DFT results

* Mn2CoNi (space group I-4m2): DFT (PBEsol) (remark: doubtful) unit cell volume (Z = 2) 85.72 Å³
* Li2Mn3SbO8 (space group C2/m): vdW-DF unit cell volume (28 atoms) 327.7 Å³, volume per atom 11.70 Å³
* Au2AsPO8 (space group C2): SevenNet-0 (machine-learned potential) cell volume (Z = 2) 378.6 Å³
* NaAgWO4 (space group P21): r2SCAN meta-GGA volume of the unit cell 213.8 Å³, number of atoms in the cell 14
* YRu3Si2 (space group P6/mmm): DFT (PBEsol) unit-cell volume 94.52 Å³, number of formula units Z 1, volume per atom 15.75 Å³
* TiSiO4 (space group Imm2): DFT (PBEsol) conventional cell volume (24 atoms) 508.2 Å³
* BaSrPdO2Se (space group I4/mmm): vdW-DF3-opt1 unit-cell volume 474.5 Å³, number of formula units Z 4
* BaSi2 (space group P4332): DFT (PBE) unit cell volume (12 atoms) 307.6 Å³, volume per atom 25.63 Å³